At the hybrid DFT (HSE06) level, trigonal Ti2YSr3O9 (P-3m1) shows a largest magnitude of the magnetisation integrated over one O-centred atomic sphere of 0.21 Bohr magnetons.

At the hybrid DFT (HSE06) level, monoclinic CrInFeF6 (C2) shows a largest magnitude of the magnetisation integrated over one Fe-centred atomic sphere of 3.51 Bohr magnetons and a largest magnitude of the magnetisation integrated over one Cr-centred atomic sphere of 2.44 Bohr magnetons.

At the hybrid DFT (HSE06) level, TlPbCeCl6 (P-31c) shows a largest magnitude of the magnetisation integrated over one Ce-centred atomic sphere of 0.98 Bohr magnetons.

According to hybrid DFT (HSE06), trigonal ordered NiSe0.5S0.5 (P3m1) has a largest magnitude of the magnetisation integrated over one Ni-centred atomic sphere of 1.44 Bohr magnetons and a largest magnitude of the magnetisation integrated over one S-centred atomic sphere of 0.17 Bohr magnetons.